TaNi8Rh6 in P-1 was studied in r²SCAN, where its E above hull equals 89 meV atom⁻¹, its atomization energy per atom equals 5.27 eV atom⁻¹, its DOS(E$_{F}$) equals 0.95 per eV per atom, its bare electronic specific heat coefficient γ equals 33.6 mJ/(mol K²), its crystallographic density D$_{x}$ equals 11.27 g cm⁻³ and its DFT+SOC formation energy equals -0.086 eV atom⁻¹.
GaZn$_{3}$Ag$_{4}$Sr$_{2}$ in No. 115 was studied in r²SCAN, where its E above hull equals 59 meV atom⁻¹, its atomization energy per atom equals 2.46 eV atom⁻¹, its DOS(E$_{F}$) equals 0.41 per eV per atom, its bare electronic specific heat coefficient γ equals 9.7 mJ/(mol K²) and its crystallographic density D$_{x}$ equals 6.66 g cm⁻³.
Pt$_{9}$CrTa$_{2}$ in No. 123 was studied in r²SCAN, where its E above hull equals 19 meV atom⁻¹, its atomization energy per atom equals 6.50 eV atom⁻¹, its DOS(E$_{F}$) equals 0.25 per eV per atom, its bare electronic specific heat coefficient γ equals 7.2 mJ/(mol K²), its crystallographic density D$_{x}$ equals 19.41 g cm⁻³ and its DFT+SOC formation energy equals -0.600 eV atom⁻¹.
Bi$_{2}$PtBa in No. 65 was studied in r2SCAN+rVV10, where its E above hull equals 12 meV atom⁻¹, its atomization energy per atom equals 4.11 eV atom⁻¹, its DOS(E$_{F}$) equals 0.14 per eV per atom, its bare electronic specific heat coefficient γ equals 1.36 mJ/(mol K²), its crystallographic density D$_{x}$ equals 10.16 g cm⁻³ and its DFT+SOC formation energy equals -0.689 eV atom⁻¹.
Ru$_{3}$NbTi$_{4}$ in No. 47 was studied in r²SCAN, where its E above hull equals 62 meV atom⁻¹, its atomization energy per atom equals 6.08 eV atom⁻¹, its DOS(E$_{F}$) equals 0.72 per eV per atom, its bare electronic specific heat coefficient γ equals 13.60 mJ/(mol K²) and its crystallographic density D$_{x}$ equals 8.10 g cm⁻³.
MnCuS$_{4}$ in No. 14 was studied in r²SCAN, where its E above hull equals 59 meV atom⁻¹, its atomization energy per atom equals 3.61 eV atom⁻¹, its DOS(E$_{F}$) equals 0.29 per eV per atom, its bare electronic specific heat coefficient γ equals 4.14 mJ/(mol K²) and its crystallographic density D$_{x}$ equals 3.98 g cm⁻³.
Within r²SCAN, L12 Pd$_{3}$Y is found to have an E above hull of 0.0 meV atom⁻¹, an atomization energy per atom of 4.99 eV atom⁻¹, a DOS(E$_{F}$) of 0.31 per eV per atom, a bare electronic specific heat coefficient γ of 2.92 mJ/(mol K²) and a crystallographic density D$_{x}$ of 9.87 g cm⁻³. Experimentally, it has a Sommerfeld coefficient of 3.48 mJ/(mol K²) (polycrystal, low-temperature specific heat).
Within r²SCAN, Nb$_{2}$TaTi$_{8}$ in No. 12 is found to have an E above hull of 77 meV atom⁻¹, an atomization energy per atom of 5.22 eV atom⁻¹, a DOS(E$_{F}$) of 1.19 per eV per atom, a bare electronic specific heat coefficient γ of 30.8 mJ/(mol K²), a crystallographic density D$_{x}$ of 6.45 g cm⁻³ and a DFT+SOC formation energy of 0.074 eV atom⁻¹.